Calculated properties

TaLiSiO5 (Cc, #9)
functional: r2SCAN meta-GGA
unit cell volume (Z = 4): 383.0 Å³

Hf3MoRu2 (P4/mmm)
functional: DFT (PBEsol)
unit cell volume: 101.4 Å³
number of atoms in the cell: 6

Al3Pd4Si (R3, #146)
functional: r2SCAN meta-GGA
volume of the conventional unit cell (hexagonal axes): 341.4 Å³
number of atoms in the cell: 24
volume per atom: 14.23 Å³

CdCaK2Sb2 (P-4m2, #115)
functional: r2SCAN meta-GGA
conventional cell volume (6 atoms): 208.6 Å³
volume per atom: 34.77 Å³

SbSBr (C2/m)
functional: vdW-DF2
cell volume: 370.2 Å³
number of formula units Z: 4
volume per atom: 30.85 Å³

SnCoLa5 (P4/mmm, #123)
functional: r2SCAN meta-GGA
conventional cell volume: 206.7 Å³
number of atoms in the cell: 7

Hg2Cd (P6/mmm, #191)
functional: CHGNet 0.3.0 (machine-learned potential)
volume of the conventional unit cell (Z = 1): 75.58 Å³

Sn3Pb3Se2Te4 (C2/m, #12)
functional: PET-MAD-S 1.6 (machine-learned potential)
unit cell volume (Z = 2): 777.0 Å³

PtMg2Si (P63/mmc, #194)
functional: r2SCAN meta-GGA
unit cell volume (Z = 2): 134.8 Å³
volume per atom: 16.85 Å³

NiK2Sb2 (Cmcm, #63)
functional: r2SCAN meta-GGA
unit cell volume (20 atoms): 624.8 Å³

LaRu2AsP (I4mm)
functional: DFT (PBEsol)
unit cell volume (10 atoms): 176.5 Å³
volume per atom: 17.65 Å³

InPd5Te2 (I4/mmm, #139)
functional: r2SCAN meta-GGA
unit cell volume: 333.9 Å³
number of formula units Z: 2
volume per atom: 20.87 Å³

Al3In2B3N8 (Pm, #6)
functional: DFT (PBEsol)
conventional cell volume: 154.3 Å³
number of formula units Z: 1
volume per atom: 9.646 Å³

Y2ScLaO6 (Cm, #8)
functional: DFT (PBEsol)
conventional cell volume (20 atoms): 267.9 Å³

WIrO5 (Pmmm, #47)
functional: r2SCAN+rVV10
conventional cell volume (7 atoms): 84.91 Å³

AgSrTeCl (P4/nmm, #129)
functional: r2SCAN+rVV10
unit cell volume: 210.4 Å³
number of atoms in the cell: 8
volume per atom: 26.30 Å³

Cu5Sc6 (Immm, #71)
functional: r2SCAN meta-GGA
conventional cell volume (Z = 2): 398.0 Å³
volume per atom: 18.09 Å³

LiNaS (F-43m, #216)
functional: DFT (PBEsol)
unit-cell volume: 232.8 Å³
number of formula units Z: 4

IrSe2 (R-3m, #166)
functional: DFT-LDA
volume of the unit cell (hexagonal axes, Z = 3): 182.5 Å³

ZnCsP (Cmcm, #63)
functional: HSE06 hybrid DFT
unit cell volume: 541.1 Å³
number of atoms in the cell: 12

MnAg3F6 (C2/m, #12)
functional: r2SCAN+U
unit cell volume (Z = 2): 319.4 Å³

Cs2AgFeF6 (Fm-3m)
functional: r2SCAN+U
volume of the unit cell: 691.6 Å³
number of formula units Z: 4

CdAl13Co2 (Amm2, #38)
functional: PET-OMat-S (machine-learned potential)
remark: doubtful: it relaxed to a cell whose proportions differ from the given one's by over 8%
unit cell volume: 522.9 Å³
number of formula units Z: 2

Fe2RuZr3 (P4/mmm, #123)
functional: r2SCAN meta-GGA
remark: doubtful
unit cell volume: 101.1 Å³
number of atoms in the cell: 6

Mg2Si (P4/nmm, #129)
functional: MACE-MPA-0 (machine-learned potential)
unit cell volume (Z = 2): 119.6 Å³

C12H32N2O9 (C2, #5)
functional: rVV10
remark: doubtful
cell volume V: 868.4 Å³
number of atoms in the cell: 110

RuV2Si2 (P4/mbm, #127)
functional: PET-OMat-S (machine-learned potential)
volume of the conventional unit cell: 132.6 Å³
number of formula units Z: 2

CdTi(BO3)2 (R-3)
functional: HSE06 hybrid DFT
conventional cell volume (hexagonal axes, 30 atoms): 303.3 Å³

TaK2F7 (P21/c, #14)
functional: r2SCAN meta-GGA
cell volume V (40 atoms): 622.8 Å³

Sn2CuRhLa (P4/nmm, #129)
functional: r2SCAN meta-GGA
unit cell volume: 218.1 Å³
number of formula units Z: 2

TlCaF3 (Pm-3m)
functional: r2SCAN meta-GGA
conventional cell volume (5 atoms): 87.70 Å³

CrFeCuAgO4 (P2/c, #13)
functional: r2SCAN+U
volume of the conventional unit cell (Z = 4): 374.1 Å³